Task: estimate the GGA-PBE result for KNbO3 (R-3, No. 148).
Answer: volume of the unit cell (hexagonal axes) 475.7 Å³ and number of atoms in the cell 30

Q: What does PET-MAD-S 1.6 (machine-learned potential) give for Ba2TiSnO6 (P4/mmm, No. 123)?
A: The volume of the unit cell is 134.5 Å³ and the number of formula units Z is 1.

Q: What does GAM give for Al2Cu2S2TeSe (Cm, No. 8)?
A: The volume of the unit cell is 346.5 Å³ and the number of atoms in the cell is 16.

Q: What does LAK give for fcc Ti?
A: The volume of the unit cell (4 atoms) is 73.21 Å³.

Task: estimate the r2SCAN meta-GGA result for SnGe (R-3m, No. 166).
Answer: volume of the unit cell (hexagonal axes) 346.4 Å³ and number of atoms in the cell 12

Q: What does GGA-PBEsol give for Sc3Y2N5 (C2/m, No. 12)?
A: The volume of the unit cell is 249.0 Å³ and the number of atoms in the cell is 20.

Q: What does r²SCAN+rVV10 give for C15 LaPt2?
A: The volume of the unit cell (Z = 8) is 472.3 Å³.

Task: estimate the PET-OMat-S (machine-learned potential) result for TaMo3 (Immm).
Answer: volume of the unit cell (16 atoms) 261.2 Å³ and volume per atom 16.32 Å³

Q: What does GGA-PBEsol give for Hf3Zr3CN5 (P31m)?
A: The volume of the unit cell is 140.7 Å³, the number of atoms in the cell is 12 and the volume per atom is 11.72 Å³.

Task: estimate the r2SCAN meta-GGA result for Sr3(BO3)2 (R-3c, No. 167).
Answer: volume of the unit cell (hexagonal axes, 66 atoms) 889.7 Å³

Q: What does r²SCAN+rVV10 give for C14H10BrN3 (Cc, No. 9)?
A: The volume of the unit cell (Z = 4) is 1219 Å³.

Task: estimate the r2SCAN meta-GGA result for ErRhO3 (Pnma).
Answer: volume of the unit cell 222.8 Å³ and number of atoms in the cell 20

Q: What does PET-OMat-S (machine-learned potential) give for TaPt (Pmma, No. 51)?
A: The volume of the unit cell is 66.01 Å³ and the number of formula units Z is 2.

Q: What does PET-OMat-S (machine-learned potential) give for Ta2Al3C4 (P63/mmc, No. 194)?
A: The volume of the unit cell (18 atoms) is 203.7 Å³.

Q: What does MACE-MPA-0 (machine-learned potential) give for MgZnGeSiAs4 (I-4, No. 82)?
A: The volume of the unit cell (16 atoms) is 381.9 Å³.

Task: estimate the r2SCAN meta-GGA result for Y4Mg3Sn (Im-3m, No. 229).
Answer: volume of the unit cell 429.4 Å³, number of atoms in the cell 16 and volume per atom 26.84 Å³

Task: estimate the r²SCAN+rVV10 result for Cs2KVF6 (Fm-3m, No. 225).
Answer: volume of the unit cell 720.4 Å³, number of formula units Z 4 and volume per atom 18.01 Å³

Q: What does MACE-MPA-0 (machine-learned potential) give for Ag2InGaO4 (P-3m1, No. 164)?
A: The volume of the unit cell (8 atoms) is 111.8 Å³.

Task: estimate the optB86b-vdW result for PbCdBr4 (I41/a, No. 88).
Answer: volume of the unit cell (24 atoms) 757.2 Å³

Q: What does rev-vdW-DF2 give for Sb2AuTe4 (P3m1, No. 156)?
A: The volume of the unit cell (7 atoms) is 218.8 Å³.

Task: estimate the GGA-PBEsol result for A15 Ta3Au.
Answer: volume of the unit cell (Z = 2) 138.8 Å³

Q: What does OFR2 give for Hf2V3Rh (R-3m, No. 166)?
A: The volume of the unit cell (hexagonal axes) is 285.3 Å³ and the number of atoms in the cell is 18.

Task: estimate the vdW-DF-cx result for MoSi2-type Hf2Cu (I4/mmm).
Answer: volume of the unit cell 108.7 Å³, number of formula units Z 2 and volume per atom 18.11 Å³

Q: What does r2SCAN meta-GGA give for YSc2N3 (P-3m1, No. 164)?
A: The volume of the unit cell is 74.72 Å³ and the number of atoms in the cell is 6.